First-principles data

1. Ba$_{2}$Sr$_{2}$P$_{2}$O [No. 139], (001) biaxial strain, ε = +1%: HSE06 hybrid DFT calculated smallest direct gap 1.282 eV, energy relative to the unstrained cell 2.021 meV/atom, mean in-plane stress, positive in tension 1.119 GPa
2. Ac$_{5}$Sn$_{2}$O$_{12}$ [No. 12]: r2SCAN meta-GGA calculated band gap 0.00 eV
3. CaFeSi$_{2}$ [No. 63]: PET-OMat-S (machine-learned potential) (remark: without LO-TO splitting) top optical phonon 403 cm⁻¹
4. K$_{2}$TlVSe$_{4}$ [No. 121]: HSE06 hybrid DFT calculated least direct gap 2.15 eV, calculated band gap with spin-orbit coupling 2.08 eV, calculated least direct gap with spin-orbit coupling 2.08 eV
5. I4/mmm ZrAl3(001) on R-3m NaHoS2(10-14): r2SCAN+rVV10 shortest distance across 2.60 Å, interface dipole 0.583 eV
6. Sr$_{2}$Pd$_{6}$SnB [No. 166]: r2SCAN meta-GGA mean Bader charge (Sr) 1.41 e, mean Bader charge (Pd) -0.52 e, mean Bader charge (Sn) 0.14 e, mean Bader charge (B) 0.16 e
7. LaAgZn$_{2}$Al [No. 44]: r2SCAN meta-GGA shear modulus 30.7 GPa, Young's modulus 81.3 GPa, Poisson ratio 0.32, density 6.55 g/cm³, hydrostatic bulk modulus 76.9 GPa, universal anisotropy index 0.73
8. rock-salt LuBi [No. 225]: r2SCAN+rVV10 (remark: metallic, and in good metals electrons carry most of the heat) bulk over shear modulus 1.54, longitudinal sound speed 3.30 km/s, transverse sound speed 1.95 km/s, mean sound speed 2.16 km/s, Debye temperature 209 K, minimum lattice thermal conductivity 0.42 W/(m K)
9. BP(110) (F$\bar{4}$3m)/NaF(100) (Fm$\bar{3}$m) interface, fit 2: r2SCAN+rVV10 work of separation 0.259 J/m², shortest distance across 2.99 Å, interface dipole 0.184 eV
10. La3YLu2O9 [P3m1], -1% biaxial strain in the (10-10) plane: r2SCAN meta-GGA volume 14.6 Å³ per atom
11. La$_{2}$Cu$_{4}$Ge$_{3}$Si [No. 115]: r2SCAN meta-GGA interband ε2 (3 eV) 13, interband ε2 (5 eV) 8.1
12. MgIn$_{2}$Se$_{4}$ [No. 97]: r2SCAN+D3(BJ) lowest optical phonon at the zone centre (negative if imaginary) -153.3 cm⁻¹
13. BaPt2Zn2 [I4/mmm]: r2SCAN meta-GGA resistivity times mean free path along worst axis 22.2 ×10⁻¹⁶ Ω m²
14. Rb$_{4}$Mn$_{3}$SnCl$_{12}$ [No. 229]: r2SCAN+U+rVV10 mean Bader charge (Rb) 0.89 e, mean Bader charge (Mn) 1.46 e, mean Bader charge (Sn) 1.37 e, mean Bader charge (Cl) -0.78 e
15. SrMn$_{6}$Ge$_{6}$ [No. 65]: r2SCAN meta-GGA states at the Fermi level per eV per atom of its element (Sr 4d) 0.28, states at the Fermi level per eV per atom of its element (Mn 3d) 0.68, states at the Fermi level per eV per atom of its element (Ge 4s) 0.028, states at the Fermi level per eV per atom of its element (Ge 4p) 0.30
16. BaGe$_{6}$N$_{8}$ [No. 44]: r2SCAN meta-GGA volume 14.3 Å³ per atom